ordered Na₀.₇₅Li₀.₂₅H [Pm-3m] by PBE -> unit cell volume (8 atoms) 102.0 Å³
F6 Pt1 Ta1 [Fm-3m] by r²SCAN+rVV10 -> unit-cell volume 638.0 Å³, number of atoms in the cell 32
In2GaAl2N5 [I-4m2] by PET-MAD-S 1.6 (machine-learned potential) -> unit cell volume 250.4 Å³, number of atoms in the cell 20
C1 Hf2 N1 [P4/mmm] by PBE -> volume of the conventional unit cell 48.59 Å³, number of formula units Z 1
Ag1 Au1 F4 Na2 [P2/m] by r²SCAN -> cell volume V 119.3 Å³, number of atoms in the cell 8, volume per atom 14.91 Å³
HgSe [Cmc21] by r²SCAN+SOC -> conventional cell volume (8 atoms) 234.1 Å³
Ag1 Bi1 Ca1 [P6₃/mmc] by r²SCAN+SOC -> cell volume V (Z = 2) 163.6 Å³
Ga1 Mn2 O6 Zn1 [P1] by r²SCAN+U -> volume of the unit cell (Z = 1) 98.50 Å³